First-principles data

At the SCAN level, Ba2TiSnO6 in P4/mmm shows a unit cell volume of 133.9 Å³ and a number of atoms in the cell of 10.

At the r2SCAN meta-GGA level, Ge2Si3 in Imma shows a unit cell volume of 421.3 Å³ and a number of formula units Z of 4.

According to PET-OMAD-S (machine-learned potential), TaNbSe5 in Pm has a unit cell volume of 210.7 Å³ and a number of formula units Z of 1.

At the r2SCAN meta-GGA level, BaLa2Zn3 in P4/mmm shows a unit cell volume of 171.8 Å³ and a number of atoms in the cell of 6.